According to r2SCAN+rVV10, amorphous Sb40Se46Te14 (remark: a learned potential made the glass) has a density of 5.350 g cm⁻³, an E-modulus of 17.3 GPa, a ⟨CN⟩ of 2.56, a bond length (mean) of 2.704 Å and a ΔEf of -0.151 eV per atom. According to r2SCAN+U, spinel zinc iron oxide (Fd-3m) has a vibrational free energy F_vib at T = 50 K of 65 meV atom⁻¹, a vibrational free energy F_vib at T = 100 K of 64 meV atom⁻¹, a vibrational free energy F_vib at T = 200 K of 56 meV atom⁻¹, a vibrational free energy F_vib at T = 298 K of 41 meV atom⁻¹, a vibrational free energy F_vib at T = 600 K of -41 meV atom⁻¹ and a vibrational free energy F_vib at T = 1000 K of -207 meV atom⁻¹. At the HSE level, InTlF6 (P3) shows a formation energy of -2.26 eV per atom. At the r²SCAN level, monoclinic RbK2Ag3C6 (C2/m) shows a mean bond length at the K site for 8-fold coordination of 3.113 Å and a mean bond length at the Rb site for 8-fold coordination of 3.170 Å. At the r²SCAN level, tetragonal Ba2Au5Ge2 (P4/mmm) shows a lightness (L*) of 74, a color coordinate a* of 1, a CIE b* of 17 and a metric chroma C*ab of 17. According to GGA-PBEsol, Fe4Ag5 (I4/mmm) has a N(E) within ~0.2 eV of EF of 0.562 states/eV per atom, an electron spin polarization in an energy window around EF of -40.17 %, a VRH shear modulus G of 44.42 GPa, a VRH-averaged elastic modulus E of 119.8 GPa, a C11 of 197.3 GPa and a C12 of 73.48 GPa. According to r²SCAN, tetragonal ordered GaSb0.5P0.5 (I-42d) (at a temperature of 300 K) has a phonon thermal conductivity along the a axis of 29 W/mK, a LTC along the b-axis of 29 W/mK and a lattice thermal conductivity along the c axis of 26 W/mK. According to r²SCAN, orthorhombic ordered Cs0.75Rb0.25F2 (Immm) has a mean bond length at the Rb site for 2-fold coordination of 2.630 Å. According to r²SCAN, half-Heusler ZrCoSb has a max. longitudinal piezo coefficient e of 0.48 C/m2, a maximum d33 over all directions of 3.3 pC/N, a largest piezoelectric shear constant d of 5.7 pC/N, a hydrostatic charge coefficient dh (absolute value) of 0.0 pC/N, a largest longitudinal piezoelectric voltage constant of 14.1 mV m/N and a max. thickness-mode k² of 0.4 %. At the HSE06 + SOC level, holes in MgZn3Se4 (P-43m) shows a highest power factor normalised by the relaxation time at 300 K of 7.4 ×10¹⁰ W/(m K² s), a highest power factor normalised by the relaxation time at 600 K of 25 ×10¹⁰ W/(m K² s) and a highest power factor normalised by the relaxation time at 900 K of 53 ×10¹⁰ W/(m K² s). At the r²SCAN level, cubic ZrCo4Ga (F-43m) shows an electric field gradient Vzz at Zr of 0.00 ×10²¹ V/m², an electric field gradient Vzz at Co of -4.81 ×10²¹ V/m², a Co quadrupolar asymmetry parameter ηQ of 0.00, a size of the Co NMR quadrupolar coupling CQ of 48.8 MHz, a maximum cobalt nuclear quadrupole resonance (NQR) frequency of 10.5 MHz and an electric field gradient Vzz at Ga of 0.00 ×10²¹ V/m². At the r2SCAN+U level, tetragonal FeSc(AsO4)2 (I-4m2) shows a density-of-states mass of conduction electrons of 13 m₀, an effective density of states in the conduction band at 300 K of 1.2e+21 cm^-3, a gap to the next-higher conduction band in the same spin channel of 0.01 eV, a mh* of 2.8 m₀, a density-of-states mass md* for holes of 4.2 m₀ and a valence band effective density of states Nv at 300 K of 2.2e+20 cm^-3. According to r2SCAN0, hexagonal ordered Cs2RbSb0.5P0.5 (P-6m2) (remark: doubtful) has a theoretical energy band gap of 1.27 eV. At the r2SCAN+rVV10 level, trigonal CsRb2I3 (P-3m1) shows a valence-band separation Ev1 − Ev2 of 0.00 eV. According to r²SCAN, CaPdTeO6 (P-31c) (at 300 K) has a cubic anharmonic force as a percentage of the harmonic force at classical thermal displacements of 13, a four-phonon percentage of the total scattering rate of heat-carrying phonons of 4 and a 100 × κC/(κP + κC) of 2. According to B3LYP, monoclinic Ba7PdTa16O48 (C2) (ISPIN = 1) has a theoretical energy band gap of 3.76 eV. At the MS2 level, orthorhombic InB4N5 (Imm2) (at 4.5 GPa) shows a theoretical direct band gap of 2.567 eV. According to r2SCAN+rVV10, triclinic C11H16ClNO3 (P-1) has an electric field gradient Vzz at N of 2.54 ×10²¹ V/m², a N quadrupolar asymmetry parameter ηQ of 0.16, a size of the N NMR quadrupolar coupling CQ of 1.26 MHz, a maximum nitrogen nuclear quadrupole resonance (NQR) frequency of 0.994 MHz, an electric field gradient Vzz at Cl of -2.36 ×10²¹ V/m² and a Cl quadrupolar asymmetry parameter ηQ of 0.93. According to r²SCAN, orthorhombic TiVGe (Pnma) has a theoretical energy band gap of 0.00 eV. According to r2SCAN+rVV10, HgZnTe2 (Cm) (at 300 K) has a cubic anharmonic force as a percentage of the harmonic force at classical thermal displacements of 25, a four-phonon percentage of the total scattering rate of heat-carrying phonons of 30 and a 100 × κC/(κP + κC) of 9. At the r2SCAN with HSE06 band edges level, a Cu-on-Al antisite (Cu_{Al}) in tetragonal CuAl3As2Se2 (P-4m2) (Wyckoff 1d, x = 0, y = 0, z = 0.5, most favourable chemical potentials for this defect) (remark: further charges may be stable) shows a formation energy at the VBM for charge state -2 of 2.68 eV. At the HSE03 level, the (001) surface of Ba2MnO4 (I4/mmm) (13.1 Å film) (remark: not the ground state; doubtful) shows an E_vac − E_CBM of 3.34 eV. At the r2SCAN + SOC level, orthorhombic strontium thioindate (SrIn2S4) (Cmcm) shows a bandgap (r2SCAN, SOC included) of 1.23 eV. At the r²SCAN level, triclinic ZnNbF6 (P-1) shows a mean atomic volume of 13.7 Å³ per atom.